Computed values

r²SCAN gives Zr6NiZn2 [P-62m] a plasma frequency ω_p of 3.20 eV, an rms Fermi velocity ⟨v_F²⟩^(1/2) of 2.98 ×10⁵ m/s, a product of electrical resistivity ρ and carrier mean free path λ of 15.8 ×10⁻¹⁶ Ω m², a lowest plasma frequency ω_p of 2.11 eV, a ħω_p (max) of 4.67 eV and a ρλ along the most favorable axis of 8.42 ×10⁻¹⁶ Ω m².
r²SCAN+rVV10 gives Tl2ZnGeS4 [I-42m] a basal-plane hole effective mass of 0.51 m_e and a hole eff. mass (c direction) of 6.8 m_e.